Computed values

## magnesium zirconium nitride Mg4ZrN4 (#2), sulfur atom occupying a nitrogen lattice site (S_N), site 2i at 0.35 0.34 0.49, in the growth that favours it most
r2SCAN with HSE06 band edges results
formation energy with the Fermi level at midgap: 0.04 eV